Task: estimate the DFT-r2SCAN result for SrMg7Zn5 [Imm2].
Answer: bulk modulus 49 GPa

Q: What does DFT-r2SCAN give for Y2Pd2In [P4/mbm]?
A: The electron phonon coupling lambda is 0.39, the three lowest branches share of lambda is 21 %, the superconducting temperature is 0.16 K, the superconducting temperature anisotropic is 0.23 K, the superconducting temperature by McMillan's formula is 0.18 K and the superconducting temperature by Allen and Dynes formula is 0.19 K.

Q: What does r2SCAN+U give for NiCr3(PO4)6 [P1, triclinic]?
A: The plasma frequency is 0.37 eV, the rms Fermi velocity is 0.67 ×10⁵ m/s, the resistivity times mean free path is 263 ×10⁻¹⁶ Ω m², the lowest plasma frequency is 0.32 eV, the highest plasma frequency is 0.44 eV and the resistivity times mean free path along best axis is 204 ×10⁻¹⁶ Ω m².

Task: estimate the DFT-r2SCAN result for MnRhAs2 [P-3m1].
Answer: elastic constant (C11) 161 GPa, elastic constant (C12) 84.5 GPa, elastic constant (C13) 77.3 GPa, elastic constant (C33) 177 GPa, elastic constant (C44) 60.3 GPa and elastic constant (C14) 9.2 GPa

Task: estimate the DFT-r2SCAN result for Gd2H4S [R-3m].
Answer: energy above hull 0.0 meV/atom, cohesive energy 4.06 eV/atom and density 6.73 g/cm³

Q: What does PBE0 give for a pair made of an Al dopant on a Hf site and a Ba dopant on a Hf site in monoclinic hafnium dioxide [P21/c, monoclinic] (remark: the host may rearrange around Al_Hf–Ba_Hf(-1))?
A: The metastable transition level above valence band (-1/-2) is 2.70 eV.

Q: What does r2SCAN+U give for LiCeIn2Br6 [P21/c, monoclinic]?
A: The energy above hull is 35 meV/atom and the density is 4.35 g/cm³.

Task: estimate the DFT-r2SCAN result for Ba2Pt4GeAs3 [P-4m2].
Answer: plasma frequency 4.02 eV, rms Fermi velocity 4.77 ×10⁵ m/s, resistivity times mean free path 15.9 ×10⁻¹⁶ Ω m², lowest plasma frequency 2.26 eV, highest plasma frequency 4.66 eV and resistivity times mean free path along best axis 12.0 ×10⁻¹⁶ Ω m²

Q: What does DFT-r2SCAN give for NbNiAs [Pnma]?
A: The density is 8.87 g/cm³, the energy above competing phases is -17 meV/atom, the cohesive energy is 5.24 eV/atom and the states at Fermi level is 0.15 per eV per atom.

Task: estimate the r2SCAN+rVV10 result for Cu2CdGeTe4(112) surface [I-42m, tetragonal] (remark: may be polar).
Answer: surface energy 0.5 J/m2

Task: estimate the DFT-r2SCAN result for LuFe6Ga6 [Immm, orthorhombic].
Answer: shear modulus 72.6 GPa, Young's modulus 184 GPa, Poisson ratio 0.27, density 8.46 g/cm³, hydrostatic bulk modulus 131 GPa and universal anisotropy index 0.41

Task: estimate the DFT-r2SCAN result for Y4ON3 [Pm-3m].
Answer: field gradient Vzz (O) 0.00 ×10²¹ V/m², field gradient Vzz (N) -0.63 ×10²¹ V/m², field gradient's asymmetry (N) 0.00, quadrupole coupling size (N) 0.312 MHz and highest NQR line (N) 0.234 MHz

Q: What does DFT-r2SCAN give for Na2PaIrO6 [C2/m, monoclinic]?
A: The mean Bader charge (Na) is 0.89 e, the mean Bader charge (Pa) is 2.92 e, the mean Bader charge (Ir) is 2.13 e and the mean Bader charge (O) is -1.14 e.

Q: What does DFT-r2SCAN give for GdPd2Si2 [I4/mmm, tetragonal]?
A: The volume is 17 Å³/atom.

Task: estimate the r2SCAN+rVV10 result for Y(0001)/ScN(001) (rock salt type).
Answer: spacing 2.35 Å

Task: estimate the DFT-HSE06 result for LiNbO3-type lead nickelate.
Answer: volume 12 Å³/atom

Task: estimate the DD-RSH-CAM result for a W dopant on a Nb site in stibiocolumbite (NbSbO4).
Answer: transition level above valence band (+1/0) 3.02 eV, transition level below conduction band (+1/0) 1.28 eV, transition level above valence band (0/-1) 3.58 eV and transition level below conduction band (0/-1) 0.72 eV

Task: estimate the AM05 result for Mn4FeRu3Ni4Al4 [P-43m, cubic].
Answer: density of states within about 0.4 eV of the Fermi level 0.754 states/eV per atom, spin polarisation near the Fermi level 52.26 % and largest spin moment on one atom 2.993 μB

Q: What does PET-OMat-S (machine-learned potential) give for Al4PN3 [Pm-3m]?
A: The formation energy is -0.5 eV/atom.

Task: estimate the optPBE-vdW result for MgHfCuZn [F-43m, cubic].
Answer: lowest optical phonon at the zone centre (negative if imaginary) 127.0 cm⁻¹

Q: What does r2SCAN+U+rVV10 give for Co2(CO3)Cl2 [P21/m]?
A: The Curie Weiss temperature is -11 K.

Task: estimate the r2SCAN+rVV10 result for Pm-3m RuAl(110) on P-62m SrP(10-10) (remark: this method failed a lab check: work of separation).
Answer: work of separation 2.42 J/m²

Q: What does DFT-r2SCAN give for cobalt monosilicide [C2/m, monoclinic]?
A: The density is 6.269 g/cm³, the mean distance to the nearest neighbour is 2.307 Å, the lattice constant a is 10.87 Å, the lattice constant b is 3.634 Å, the lattice constant c is 4.764 Å and the β of the conventional cell is 101.6 °.
When CoSi (P213) is measured, the density is 6.56 g/cm³ (300 K).

Task: estimate the DFT-r2SCAN result for SrScHfPt2 [I-4m2, tetragonal].
Answer: states at the Fermi level per eV per atom of its element (Sr 4d) 0.73, states at the Fermi level per eV per atom of its element (Sc 3d) 1.12, states at the Fermi level per eV per atom of its element (Hf 5d) 1.68 and states at the Fermi level per eV per atom of its element (Pt 5d) 0.15

Task: estimate the MACE-MPA-0 (machine-learned potential) result for LaFe2C2 [I4/mmm, tetragonal] (+4.5% (001) biaxial strain).
Answer: lowest optical phonon at the zone centre (negative if imaginary) 83.11 cm⁻¹

Task: estimate the r2SCAN+SOC result for YLiSSe [Cmm2, orthorhombic].
Answer: calculated smallest direct gap 2.328 eV

Q: What does DFT-r2SCAN give for Y6IrS5 [C2/m]?
A: The states at the Fermi level per eV per atom of its element (Y 4d) is 0.92, the states at the Fermi level per eV per atom of its element (Ir 5d) is 0.33 and the states at the Fermi level per eV per atom of its element (S 3p) is 0.076.

Task: estimate the DFT-r2SCAN result for Hf2Pt3Cu [P4mm, tetragonal].
Answer: permittivity at 633 nm (ε1) 9.3 and permittivity at 633 nm (ε2) 7.3

Q: What does r2SCAN+rVV10 give for Pbam Ca2SnO4(010) on Imma Zn2SnO4(001) [spinel (100)]?
A: The work of separation is 2.85 J/m², the shortest distance across is 2.05 Å and the interface dipole is -1.94 eV.

Task: estimate the DFT-r2SCAN result for GaTa(PO4)2(SO4) [Cc, monoclinic] (remark: has imaginary modes; without LO-TO splitting).
Answer: highest zone-center phonon frequency 1350 cm-1

Q: What does r2SCAN with HSE06 band edges give for an O dopant on a Se site in GeIrSe [P21, monoclinic] (Wyck. 2a, frac. coords. 0.34 0.26 0.94)?
A: The unpaired electrons (charge 0) is 0.00, the unpaired electrons (charge -1) is 1 and the unpaired electrons (charge -2) is 0.00.

Q: What does DFT-r2SCAN give for CaAl2S4 [Pnma]?
A: The rms displacement along one axis at 0 K (Ca) is 0.053 Å, the rms displacement along one axis at 0 K (Al) is 0.054 Å and the rms displacement along one axis at 0 K (S) is 0.052 Å.